Crystal  Space group  Theory  Calculated band-gap energy [eV]
RuNiBa$_{2}$O$_{6}$  #225  r²SCAN  0.0